Calculated properties

Q: What does HSE give for AuRhIr2Ba2B4 [C222, no. 21]?
A: The volume of the conventional unit cell (Z = 2) is 353.1 Å³.

Task: estimate the GGA-PBEsol result for cubic perovskite rubidium lead bromide.
Answer: volume of the conventional unit cell 202.3 Å³ and number of atoms in the cell 5

Q: What does rev-vdW-DF2 give for AuBiTe2 [R-3m]?
A: The volume of the conventional unit cell (hexagonal axes) is 353.3 Å³ and the number of atoms in the cell is 12.

Q: What does MACE-MPA-0 (machine-learned potential) give for BeAl2O4 [P21/m]?
A: The volume of the conventional unit cell (14 atoms) is 149.0 Å³ and the volume per atom is 10.64 Å³.

Task: estimate the r²SCAN result for Ag2Sc3 [P4/mmm, no. 123].
Answer: volume of the conventional unit cell 210.5 Å³ and number of formula units Z 2

Q: What does HSE give for ZnPd3Mg2 [P4/mmm, no. 123]?
A: The volume of the conventional unit cell is 91.37 Å³ and the number of formula units Z is 1.

Q: What does GGA-PBEsol give for Cd2HgS2Se [R3m, no. 160]?
A: The volume of the conventional unit cell (hexagonal axes, Z = 3) is 471.2 Å³.

Q: What does r2SCAN+rVV10 give for ordered Mn3Ge0.5Si0.5 [Pm-3, no. 200] (remark: doubtful: the run may have ended in a false, metastable or unconverged electronic or spin state)?
A: The volume of the conventional unit cell (8 atoms) is 92.47 Å³.

Q: What does r2SCAN+rVV10 give for CuHgAlSe3 [C2221]?
A: The volume of the conventional unit cell is 568.1 Å³ and the number of formula units Z is 4.

Q: What does GGA-PBEsol give for TiAuAg2 [I4/mmm]?
A: The volume of the conventional unit cell (8 atoms) is 131.2 Å³ and the volume per atom is 16.40 Å³.

Q: What does GGA-PBE give for Mo4MnFeB4 [P4/m]?
A: The volume of the conventional unit cell is 105.3 Å³ and the number of atoms in the cell is 10.

Q: What does r²SCAN give for Zn5Au4 [I4/mmm, no. 139]?
A: The volume of the conventional unit cell is 279.5 Å³ and the number of formula units Z is 2.

Task: estimate the PBE+D3(BJ) result for SnMo2ReS8 [P-6m2].
Answer: volume of the conventional unit cell 221.6 Å³ and number of atoms in the cell 12

Task: estimate the GGA-PBEsol result for SnAlCuTe4 [I-4, no. 82].
Answer: volume of the conventional unit cell (Z = 2) 424.1 Å³ and volume per atom 30.29 Å³

Q: What does MACE-MPA-0 (machine-learned potential) give for ordered Hf0.5Zr0.25Ti0.25S2 [P-42m, no. 111]?
A: The volume of the conventional unit cell (12 atoms) is 242.3 Å³.

Task: estimate the MACE-MPA-0 (machine-learned potential) result for GaZn3Ag4Ca2 [P-4m2, no. 115].
Answer: volume of the conventional unit cell (Z = 1) 209.8 Å³

Q: What does r2SCAN+rVV10 give for ZrK2Te3 [P2_1/c, no. 14]?
A: The volume of the conventional unit cell (24 atoms) is 854.4 Å³.

Q: What does vdW-DF2 give for V4Se5S3 [Cm]?
A: The volume of the conventional unit cell (24 atoms) is 540.4 Å³.

Task: estimate the GFN1-xTB (tight binding) result for Ge2Sn [Imm2, no. 44].
Answer: volume of the conventional unit cell (Z = 4) 320.5 Å³

Q: What does r²SCAN give for gamma-sodium borohydride?
A: The volume of the conventional unit cell is 213.6 Å³ and the number of formula units Z is 4.

Q: What does r2SCANh give for bismuth(III) oxide [P-42_1c, no. 114]?
A: The volume of the conventional unit cell is 345.6 Å³ and the number of formula units Z is 4.

Task: estimate the r²SCAN result for Ni3ScC [Pm-3m, no. 221].
Answer: volume of the conventional unit cell (Z = 1) 56.65 Å³

Q: What does GGA-PBEsol give for Ca2BiTaO6 [I4/m]?
A: The volume of the conventional unit cell (Z = 2) is 280.9 Å³.

Task: estimate the vdW-DF-cx result for In2Ru [P4/mmm, no. 123].
Answer: volume of the conventional unit cell (3 atoms) 62.55 Å³

Q: What does r²SCAN give for antifluorite sodium selenide [Fm-3m, no. 225]?
A: The volume of the conventional unit cell (Z = 4) is 314.3 Å³ and the volume per atom is 26.19 Å³.

Task: estimate the r2SCAN+rVV10 result for Y3Sc2Ga3N8 [Cm].
Answer: volume of the conventional unit cell (32 atoms) 405.2 Å³ and volume per atom 12.66 Å³

Task: estimate the WC result for Al2Ta [P4/nmm, no. 129].
Answer: volume of the conventional unit cell (Z = 2) 104.2 Å³

Task: estimate the DFT-LDA result for thallium gallium disulfide [P-6m2, no. 187].
Answer: volume of the conventional unit cell 187.8 Å³, number of formula units Z 2 and volume per atom 23.48 Å³

Q: What does Stillinger-Weber (force field) give for HgCd2SeTe2 [P3m1, no. 156]?
A: The volume of the conventional unit cell is 190.6 Å³ and the number of atoms in the cell is 6.

Q: What does HSE give for PtRh2LuB [P4/mmm, no. 123]?
A: The volume of the conventional unit cell is 72.46 Å³ and the number of formula units Z is 1.

Task: estimate the r²SCAN result for Mg2Y3Sb3O14 [R-3m, no. 166].
Answer: volume of the conventional unit cell (hexagonal axes) 799.3 Å³ and number of formula units Z 3

Q: What does r2SCAN+rVV10 give for PbTl2Ge2S6 [C2/c, no. 15]?
A: The volume of the conventional unit cell is 1146 Å³ and the number of atoms in the cell is 44.